Calculated properties

PET-MAD-S 1.6+D3(BJ) (machine-learned potential) predicts that Cs2CdH4 (I4/mmm) has a bulk modulus K of 20 GPa.